DFT results

zinc-blende GaAs in F-43m, at 2 GPa by LDA -> theoretical band gap 0.34 eV [experimental value: GaAs (sphalerite, F-43m) at ambient pressure: band gap = 1.43 eV (at Γ)]
thallium copper fluoride (Tl4Cu3F12) in Immm by r²SCAN -> net magnetic moment 0.05 μB per atom
Ni4SiGeO8 in F-43m by PBE -> formation energy -1.31 eV per atom
ZrIr3 in P63/mmc by PW91 -> density of states within about 0.2 eV of the Fermi level 0.697 states/eV per atom